DFT results

Q: What does MACE-MPA-0 (machine-learned potential) give for potassium tetrathioantimonate (I4̄3m)?
A: The conventional cell volume (16 atoms) is 496.1 Å³.